According to PBE0, monoclinic Lu<sub>4</sub>B<sub>2</sub>O<sub>9</sub> (P2<sub>1</sub>/c, monoclinic) has an enthalpy of formation of -3.35 eV atom⁻¹.
According to rSCAN, tetragonal RuIrNiAl<sub>3</sub> (P4mm, tetragonal) (remark: doubtful: it includes the strain energy of another functional's geometry) has an enthalpy of formation of -0.86 eV atom⁻¹.
According to HSE06 hybrid DFT, tetragonal SrGaI<sub>5</sub> (I-4, tetragonal) has an enthalpy of formation of -1.12 eV atom⁻¹.
At the r2SCAN meta-GGA level, hexagonal MgPb<sub>5</sub> (P-6m2, hexagonal) shows an enthalpy of formation of 0.05 eV atom⁻¹.
At the DFT-LDA level, tetragonal Ti<sub>2</sub>RuAl (P4/mmm, tetragonal) shows an enthalpy of formation of -0.52 eV atom⁻¹.
According to DFT-LDA, Sc2Zr3Co13 (P3m1) has an enthalpy of formation of -0.33 eV atom⁻¹.
According to r2SCAN meta-GGA, CsKTa2O6 (C2/m) has an enthalpy of formation of -2.86 eV atom⁻¹.
According to r2SCAN meta-GGA, hexagonal ScTaBe<sub>2</sub>B<sub>2</sub> (P6<sub>3</sub>/mmc, hexagonal) has an enthalpy of formation of -0.55 eV atom⁻¹.
At the r2SCAN+D4 level, orthorhombic GeNCl (Pca2<sub>1</sub>, orthorhombic) shows an enthalpy of formation of -0.61 eV atom⁻¹.
According to r2SCAN+rVV10, K2MgSiS4 (I-4) has an enthalpy of formation of -1.36 eV atom⁻¹.
At the r2SCAN+D3 level, monoclinic Na<sub>3</sub>Bi<sub>3</sub>O<sub>8</sub> (P2/m, monoclinic) shows an enthalpy of formation of -1.28 eV atom⁻¹.
According to r2SCAN meta-GGA, Be3Cl2F4 (C2/c) has an enthalpy of formation of -2.88 eV atom⁻¹.
According to DFT-LDA, trigonal Pt<sub>2</sub>Ge<sub>3</sub> (P-3m1, trigonal) has an enthalpy of formation of -0.24 eV atom⁻¹.
According to r2SCAN+rVV10, tetragonal KTl<sub>2</sub>PdCl<sub>5</sub> (P4/mmm, tetragonal) has an enthalpy of formation of -1.27 eV atom⁻¹.
At the r2SCAN+rVV10 level, tetragonal KIn<sub>2</sub>PS<sub>2</sub> (P-4m2, tetragonal) shows an enthalpy of formation of -0.85 eV atom⁻¹.
At the r2SCAN meta-GGA level, Na2BH4 (P3m1) shows an enthalpy of formation of -0.26 eV atom⁻¹.